Calculated properties

According to DFT-r2SCAN, MgTa4Pt5 (space group P4/mmm) has a ħω_p of 5.20 eV, an rms Fermi velocity ⟨v_F²⟩^(1/2) of 6.62 ×10⁵ m/s, a ρλ of 12.8 ×10⁻¹⁶ Ω m², a lowest plasma frequency ω_p of 3.23 eV, a maximum plasma frequency of 5.94 eV and a resistivity–mean free path product along the best axis of 9.95 ×10⁻¹⁶ Ω m².

According to DFT-r2SCAN, a largely disordered CdTa gate electrode on amorphous ZrO2, with 7 interfacial O atoms per nm² (remark: a learned potential made the glass) has a vacuum work function of the electrode cleaved from the insulator of 4.650 eV.

At the r²SCAN+rVV10 level, P63/mmc SrIn2P2(0001) on P21/m Bi2In4S9(101) shows a W_sep of 0.76 J m-2 and a minimum distance across the interface d_min of 2.46 Å.

At the DFT-r2SCAN level, MnRh3Zn2 (space group Cmmm) shows a d ln M/d ln V of 0.71 and a bulk modulus −V(∂P/∂V) of 188 GPa.